crystal & space group & case & theory & remark & result \\
\hline
takedaite (B2Ca3O6) & - & Be_{B} center & r2SCAN with HSE06 band edges & further charges may be stable & ZPL energy for electron capture by the 0 charge state 5.13 eV; Franck-Condon shift dFC for capture of an electron by a center of charge 0 1.47 eV; avg. phonon energy (e⁻ capture at q = 0) 67 meV; lower-bound Huang-Rhys factor for capture of an electron by the defect with charge 0 22.0; classical barrier height Eb for radiationless electron capture at defect charge 0 2.28 eV; emission maximum assuming radiative electron capture by a center of charge 0 3.66 eV \\
Sr3WO6 & R-3 & interstitial Sr & r2SCAN with HSE06 band edges & further charges may be stable & E_ZPL (hole capture, initial charge +1) 3.42 eV; reorganization energy for hole capture by the q = +1 defect 1.03 eV; average phonon energy ⟨ħω⟩ for hole trapping at a defect of charge +1 76 meV; lower-bound Huang-Rhys factor for capture of a hole by the defect with charge +1 13.7; classical hole capture barrier from the configuration coordinate diagram (initial charge +1) 1.37 eV; PL peak position for radiative hole capture by the +1 charge state 2.38 eV \\
tetragonal Ga2S4Te & #87 & F_{S} center & r2SCAN+rVV10 with HSE06 band edges & further charges may be stable & E_ZPL (hole capture, initial charge 0) 1.51 eV; average phonon energy ⟨ħω⟩ for hole trapping at a defect of charge 0 22 meV; classical hole capture barrier from the configuration coordinate diagram (initial charge 0) 0.08 eV \\
triclinic HInO4Se & #2 & v_{H} center, 2i Wyckoff site with reduced coordinates (0.16, 0.24, 0.39) & r2SCAN with HSE06 band edges & - & ZPL energy for electron capture by the 0 charge state 3.17 eV; Franck-Condon shift dFC for capture of an electron by a center of charge 0 1.33 eV; avg. phonon energy (e⁻ capture at q = 0) 50 meV; lower-bound Huang-Rhys factor for capture of an electron by the defect with charge 0 26.7; classical barrier height Eb for radiationless electron capture at defect charge 0 0.64 eV; emission maximum assuming radiative electron capture by a center of charge 0 1.84 eV \\
defect chalcopyrite Al2HgSe4 & - & v_{Hg} center & r2SCAN with HSE06 band edges & further charges may be stable & ZPL energy for electron capture by the -1 charge state 1.11 eV; Franck-Condon shift dFC for capture of an electron by a center of charge -1 0.31 eV; avg. phonon energy (e⁻ capture at q = -1) 40 meV; lower-bound Huang-Rhys factor for capture of an electron by the defect with charge -1 7.8; classical barrier height Eb for radiationless electron capture at defect charge -1 0.52 eV; emission maximum assuming radiative electron capture by a center of charge -1 0.81 eV \\
monoclinic GaIn7O12 & #15 & O_{i} center & r2SCAN with HSE06 band edges & further charges may be stable & ZPL energy for electron capture by the +1 charge state 1.79 eV; avg. phonon energy (e⁻ capture at q = +1) 67 meV; classical barrier height Eb for radiationless electron capture at defect charge +1 0.27 eV \\
rhombohedral C3N6Y2 & #167 & P_{N} center & r2SCAN with HSE06 band edges & further charges may be stable & ZPL energy for electron capture by the +1 charge state 3.99 eV; Franck-Condon shift dFC for capture of an electron by a center of charge +1 0.79 eV; avg. phonon energy (e⁻ capture at q = +1) 78 meV; lower-bound Huang-Rhys factor for capture of an electron by the defect with charge +1 10.2; classical barrier height Eb for radiationless electron capture at defect charge +1 3.24 eV; emission maximum assuming radiative electron capture by a center of charge +1 3.20 eV \\
monoclinic Na4O8Pt3Ti & #12 & F_{O} center, 8j site at (0.04, 0.26, 0.32) & r2SCAN with HSE06 band edges & - & E_ZPL (hole capture, initial charge 0) 1.17 eV; classical hole capture barrier from the configuration coordinate diagram (initial charge 0) 0.00 eV \\
orthorhombic BaS3Sn & #62 & S_{i} center & r2SCAN+rVV10 with HSE06 band edges & - & E_ZPL (hole capture, initial charge 0) 0.88 eV; reorganization energy for hole capture by the q = 0 defect 0.61 eV \\
tetragonal O6Sc2Te & #136 & Te_{i} center & r2SCAN with HSE06 band edges & further charges may be stable & E_ZPL (hole capture, initial charge +3) 2.40 eV; reorganization energy for hole capture by the q = +3 defect 1.41 eV; average phonon energy ⟨ħω⟩ for hole trapping at a defect of charge +3 52 meV; lower-bound Huang-Rhys factor for capture of a hole by the defect with charge +3 27.1; classical hole capture barrier from the configuration coordinate diagram (initial charge +3) 0.18 eV; PL peak position for radiative hole capture by the +3 charge state 1.00 eV \\
spurrite (CCa5O11Si2) & - & v_{Ca} center, 4e (0.33, 0.01, 0.13) & r2SCAN with HSE06 band edges & further charges may be stable & ZPL energy for electron capture by the -1 charge state 4.60 eV; Franck-Condon shift dFC for capture of an electron by a center of charge -1 1.42 eV; avg. phonon energy (e⁻ capture at q = -1) 69 meV; lower-bound Huang-Rhys factor for capture of an electron by the defect with charge -1 20.6; classical barrier height Eb for radiationless electron capture at defect charge -1 1.79 eV; emission maximum assuming radiative electron capture by a center of charge -1 3.19 eV \\
spinel MgS4Y2 & - & S_{i} center & r2SCAN with HSE06 band edges & - & ZPL energy for electron capture by the +1 charge state 2.04 eV; Franck-Condon shift dFC for capture of an electron by a center of charge +1 0.55 eV; emission maximum assuming radiative electron capture by a center of charge +1 1.50 eV; emission FWHM at 300 K for electron capture in charge state +1 0.42 eV \\